We ran PET-OMAD-S (machine-learned potential) on rhombohedral Al₅As₃Sb₂ (No. 160) and found that its conventional cell volume (hexagonal axes) is 758.6 Å³, its number of formula units Z is 3 and its volume per atom is 25.29 Å³.

We ran PET-OMat-S (machine-learned potential) on HfSnTeSSe2 (P1) and found that its unit cell volume is 214.0 Å³, its number of formula units Z is 1 and its volume per atom is 35.66 Å³.

We ran GGA-PBE on cubic ordered GeHf₀.₅Ti₀.₅O₃ (No. 225) and found that its cell volume V is 507.2 Å³, its number of atoms in the cell is 40 and its volume per atom is 12.68 Å³.

When triclinic AgPdI₃O₉ (No. 2) is calculated with r²SCAN+D4, the volume of the conventional unit cell (28 atoms) is 427.6 Å³.

When 2H-aluminum phosphide is calculated with LDA, the volume of the unit cell is 80.04 Å³, the number of formula units Z is 2 and the volume per atom is 20.01 Å³.

We ran r²SCAN on cubic Ag₂MgLa (No. 225) and found that its cell volume V is 378.4 Å³, its number of atoms in the cell is 16 and its volume per atom is 23.65 Å³.

When W7Sb(P2O7)8 (P-1) is calculated with r²SCAN+U, the unit cell volume (Z = 1) is 1051 Å³.

We ran r²SCAN on wurtzite lanthanum nitride and found that its cell volume V is 87.68 Å³ and its number of atoms in the cell is 4.

We ran TM on orthorhombic V₂NbHfC₄ (No. 65) and found that its cell volume V (16 atoms) is 166.5 Å³.

When MoMn (Cmmm) is calculated with MACE-MPA-0 (machine-learned potential), the unit-cell volume is 54.99 Å³, the number of formula units Z is 2 and the volume per atom is 13.75 Å³.

We ran r²SCAN on orthorhombic RuNi₁₄Co (No. 38) and found that its unit cell volume is 346.2 Å³, its number of formula units Z is 2 and its volume per atom is 10.82 Å³.

We ran r²SCAN on orthorhombic Pd₃W (No. 47) and found that its volume of the conventional unit cell (4 atoms) is 59.48 Å³.